Calculated properties

1. As₄Hf₃ScTi₄ (#107), on the lattice of Hf3ScTi4P4: DFT (r2SCAN) density of states within about 0.4 eV of the Fermi level 0.498 states/eV per atom
2. Lu2Sn2O7 (Fd-3m), at 300 K: DFT (r2SCAN) median free path (heat carriers) 21 nm, median speed (heat carriers) 3.0 km/s, median lifetime (heat carriers) 4.9 ps
3. Ca2Nb2O7 (Fd-3m): HSE06 with spin-orbit coupling where it matters, averaged at 300 K, over all directions mean hole mass in HSE06 2.83 mₑ
4. O₉Sr₃Y₄ (#146): r2SCAN+rVV10 bulk modulus 121 GPa